Calculated properties

At the r2SCAN meta-GGA level, In3Ga2P2As3 (space group C2) shows a ΔEf of -0.4 eV per atom.

At the r2SCAN meta-GGA level, CsC2N7O6 (space group P-1) shows a stiffness coefficient c45 of -0.6 GPa, a stiffness coefficient c46 of 0.1 GPa and a stiffness coefficient c56 of -0.4 GPa.

At the GAM level, the V(Ni)^0 defect in WNi2 (space group Immm) (27-atom supercell, Ni-rich conditions) (remark: doubtful: it includes the strain energy of another functional's geometry) shows an E_form of 3.4 eV.

According to HSE06 hybrid DFT, BaCdO2 (space group P3121) has a single-crystal elastic constant C33 of 100.7 GPa, a single-crystal elastic constant C44 of 19.75 GPa, a Poisson's ratio (Hill) of 0.373, a longitudinal wave velocity of the polycrystalline aggregate of 4.178 km s⁻¹, a speed of sound (shear waves, polycrystal) of 1.882 km s⁻¹ and a θD^el of 234.4 K.

At the HSE06 hybrid DFT level, CrCmO4Cl (space group C2/m) shows a calculated minimum direct band gap of 2.93 eV and a calculated Eg (with SOC) of 2.52 eV.

According to r2SCAN meta-GGA, NaPbF3 (space group R3c) has a ρ of 6.04 g/cm^3, a signed distance to the hull of all other phases (positive above) of 19 meV/atom and a cohesion energy of 4.00 eV per atom.

At the r2SCAN meta-GGA level, Pt3CuAu2 (space group P-3m1) shows a ħω_p of 6.84 eV, a root-mean-square Fermi velocity of 7.94 ×10⁵ m/s, a product of resistivity and mean free path of 8.50 ×10⁻¹⁶ Ω m², a lowest Drude plasma frequency of 5.56 eV, a largest principal plasma frequency of 7.40 eV and a product of resistivity and electron mean free path along the most favourable axis of 7.12 ×10⁻¹⁶ Ω m².

At the r2SCAN meta-GGA level, Ba2ScVO6 (space group Fm-3m) shows a max. phonon frequency of 755 1/cm, a mean phonon frequency of 302 1/cm, a Debye temperature ΘD based on the mean phonon frequency ⟨ω⟩ of 580 K, a max. phononic bandgap width of 110 1/cm, an E_ZPE of 56.2 meV/atom and a constant-volume specific heat capacity at 298 K of 0.437 kJ/(kg K).